DFT results

Calculations on the Fe-Co-Ga compound Fe8Co2Ga [C2/m] with DFT (r2SCAN) yield a magnetic moment of 2.27 μB/atom.
Calculations on interstitial Ti in RbTi2Br9 [P2/c] with hybrid DFT (HSE06) (remark: further charges may be stable) yield a (3+/2+) CTL above the VBM of 0.78 eV, a (3+/2+) CTL below the CBM of 1.91 eV, a (2+/+) CTL above the VBM of 1.25 eV, a (2+/+) CTL below the CBM of 1.44 eV, a (+/0) CTL above the VBM of 1.69 eV and a donor ionization energy (+/0) of 1.01 eV.
Calculations on the V-Cr-Pd compound V2CrPd8 [C2/m] with DFT (r2SCAN) yield a magnetization of 0.012 T and a P(EF) of -22 %.
With r²SCAN+rVV10 with HSE06 band edges, we obtain for the fluorine self-interstitial (F(i)) in F2OPt [Pca2_1] (equilibrated with the crystal's decomposition phases) a charge-state +1 formation energy (EF at the VB maximum) of 2.58 eV, a charge-state 0 formation energy (EF at the VB maximum) of 3.13 eV and a charge-state -1 formation energy (EF at the VB maximum) of 5.20 eV.
Calculations on IrCoNi2Al4 [Pmmm] with DFT (r2SCAN) yield a computed Eg of 0.00 eV.
Calculations on ZrSe3(001) deposited on Cu2O(110) with r²SCAN+rVV10 yield a work of interfacial separation of 0.788 J m-2, a shortest film–substrate distance of 2.28 Å and an interface dipole potential of 0.222 eV.
Calculations on a (100)-oriented surface of barium silver bismuth arsenide BaAg2BiAs [P4/nmm] (film thickness 4.7 Å) with DFT (PBEsol) yield a mean nearest-neighbour (NN) spacing of 2.750 Å, a film thickness measured between the outermost atomic centers of 2.269 Å and a shortest interatomic distance of 2.534 Å.
Calculations on MgO6Sb2 [P4_2/mnm] (temperature: 300) with Boltzmann equation in PET-MAD, on a structure that the potential relaxed and DFT didn't yield a directionally averaged lattice contribution to the thermal conductivity at room temperature (MLFF + BTE) of 27.31 W m⁻¹ K⁻¹, a maximum directional lattice thermal conductivity κ_lat at room temperature (BTE with MLIP force constants) of 29.80 W m⁻¹ K⁻¹, a LTC in the most thermally resistive direction at room temperature from the phonon Boltzmann equation with MLIP force constants of 26.07 W m⁻¹ K⁻¹, a MLIP-based Boltzmann-transport lattice thermal conductivity anisotropy (highest/lowest direction) at room temperature of 1.14, a Tr(κL)/3 of the isotope-pure crystal at room temperature from the phonon Boltzmann equation with an ML interatomic potential of 27.72 W m⁻¹ K⁻¹ and a mean relative phonon linewidth at room temperature (BTE, machine-learning potential) of 0.75 %.
With DFT (r2SCAN), we obtain for the potassium manganese chromium sulfide K2MnCr2S6 [C2/m] a bulk modulus K of 49 GPa.
With DFT (LDA), we obtain for the Fe-Cu-Ga compound FeCuGa2 [P4/mmm] (under uniaxial strain of -1.2% in the [001] direction) (remark: doubtful: it relaxed to a cell whose proportions differ from the given one's by over 8%) an atomic volume of 11.9 Å^3/atom.
Calculations on a (100)-oriented surface of Pt-Au-Ag compound Pt2Au3Ag2 [C2/m] (film thickness 9.5 Å) with r²SCAN+SOC yield an electron work function of 5.21 eV.
Calculations on LaCo2Si [R-3m] with PBEsol+DMFT yield a maximum PM-phase persistent d-shell moment of 0.256 μ_B, a largest instantaneous d-shell magnetic moment of 1.412 μ_B and a quasi-particle mass in units of the bare band mass of 1.401.